Hf3La4O12 (#2); r2SCAN; shear modulus 63.0 GPa; Young's modulus 167 GPa; Poisson ratio 0.32; density 7.66 g/cm³; hydrostatic bulk modulus 154 GPa; universal anisotropy index 0.21
Na4SeO5 (P-1); r2SCAN; shear modulus 36.5 GPa; Young's modulus 89.2 GPa; Poisson ratio 0.22; density 3.45 g/cm³; hydrostatic bulk modulus 53.4 GPa; universal anisotropy index 0.42